Calculated properties

(0001) trigonal AsTe₂ surface (P3̄m1, trigonal), t_film = 10.9 Å / HISS (remark: doubtful: it includes the strain energy of another functional's geometry) / E_surf: 0.25 J/m²
(100) tetragonal MgCoGe surface (P4/nmm, tetragonal), t_film = 17.3 Å / PBEsol / E_surf: 1.52 J/m²
(112̄0) rhombohedral ordered Mg₀.₅Cd₀.₅S₀.₇₅Te₀.₂₅ surface (R3m, rhombohedral), t_film = 6.3 Å / HSE06 / E_surf: 0.41 J/m²
(110) tetragonal ordered CoIn₀.₂Al₀.₈ surface (P4/mmm, tetragonal), t_film = 8.0 Å / r2SCAN / E_surf: 2.17 J/m²
(011̄2) rhombohedral Mn₆Co₆Ga₃Ge surface (R3m, rhombohedral) / r2SCAN / E_surf: 2.14 J/m²
(111) Heusler Pd₂MnSb surface / r2SCAN / E_surf: 1.06 J/m²
(101̄2) AlB2-type ZrB₂ surface / LDA / E_surf: 3.92 J/m²
(001) orthorhombic TiNb₂Si₆ surface (C222, orthorhombic), t_film = 19.7 Å / HSE06 (remark: doubtful: it includes the strain energy of another functional's geometry) / E_surf: 2.58 J/m²
YScPd4Sn2 (R-3m), (11-20) surface, 9.3 Å film / r²SCAN+SOC (remark: doubtful: it includes the strain energy of another functional's geometry) / E_surf: 1.18 J/m²
3R-ZrCl2 (R3m), (0001) surface / r2SCAN / E_surf: 0.03 J/m²
(013) orthorhombic Pr₃Ni₄As₄ surface (Immm, orthorhombic), NSP calculation / r2SCAN / E_surf: 1.09 J/m²
(203) orthorhombic C₂ONSF surface (Pca2₁, orthorhombic) / r²SCAN+rVV10 / E_surf: 0.15 J/m²